First-principles data

compound & space group & case & functional & result \\
\hline
NbMoSi$_4$ & No. 12 & pressure: 1.5 GPa & r²SCAN & lowest optical phonon at the zone centre (negative if imaginary) 201.3 cm⁻¹ \\
palmierite-type strontium orthovanadate & - & +1.5% equibiaxial strain in (10-10) & r²SCAN & lowest optical phonon at the zone centre (negative if imaginary) -70.47 cm⁻¹; mean electronic relative permittivity 3.562; long-wavelength refractive index (mean over directions) 1.887 \\
IrPtNiAl$_3$ & No. 99 & - & MACE-MPA-0 (machine-learned potential) & lowest optical phonon at the zone centre (negative if imaginary) 64.14 cm⁻¹ \\
GaAl$_4$As$_4$Bi & No. 119 & - & GFN1-xTB (tight binding) & lowest optical phonon at the zone centre (negative if imaginary) -31.41 cm⁻¹ \\
Fe$_3$Ge & No. 225 & - & GGA-PBEsol & lowest optical phonon at the zone centre (negative if imaginary) 219.1 cm⁻¹ \\
Ba$_2$AuCuAl$_6$ & No. 166 & - & GGA-PBEsol & lowest optical phonon at the zone centre (negative if imaginary) -40.36 cm⁻¹ \\
NaLiCdO$_2$ & No. 156 & +1.5% equibiaxial strain in (11-20) & GGA-PBEsol & lowest optical phonon at the zone centre (negative if imaginary) 115.1 cm⁻¹ \\
Ga$_4$PAsSb$_2$ & No. 25 & [010] axis strained uniaxially by +0.75% & SevenNet-0+D3(BJ) (machine-learned potential) & lowest optical phonon at the zone centre (negative if imaginary) 50.14 cm⁻¹ \\